Simulation summary

With r²SCAN+U, we obtain for monoclinic MnP2O8 (C2/c) (temp. 600 K) a median v_g (heat carriers, lowest-κ direction) of 2.6 km/s and a median phonon lifetime (heat-carrying modes, minimum-κ direction) of 5.5 ps.
Calculations on tetragonal YCo2Sb2 (P4/nmm) with r2SCAN yield a N_4d(E_F) of Y in states/(eV·Y atom) of 0.57, a N_3d(E_F) of Co in states/(eV·Co atom) of 0.67, a N_5s(E_F) of Sb in states/(eV·Sb atom) of 0.023 and a N_5p(E_F) of Sb in states/(eV·Sb atom) of 0.22.
Calculations on Ir3Co (C2/m) (spins parallel) with vdW-DF2 (remark: doubtful) yield a net magnetization of 0.41 μB/atom.
With HSE06, we obtain for F incorporated on the O sublattice in 3R-CuAlO2 a (+1/0) level relative to the valence band maximum of 2.79 eV, a donor ionization energy (+1/0) of 0.70 eV, an acceptor ionization energy (0/-1) of 3.35 eV and a (0/-1) level's depth below the conduction band minimum of 0.13 eV.
Calculations on wurtzite-stannite Cu2MnSiSe4 with r2SCAN yield a centroid of the Cu-projected phonon DOS of 118 cm^-1, a centroid of the Mn-projected phonon DOS of 153 cm^-1, a centroid of the Si-projected phonon DOS of 350 cm^-1 and a centroid of the Se-projected phonon DOS of 158 cm^-1.
Calculations on orthorhombic Ca6Ni2Sn (Immm) with r2SCAN yield a g(E_F) of 0.46 per eV per atom.
With HSE06, we obtain for orthorhombic Y2BeO4 (Pnma) a calculated band gap E_g of 5.80 eV.
With HSE06, we obtain for cubic Cs2SrCaCl6 (Fm-3m) a calculated E_g (direct) of 6.489 eV.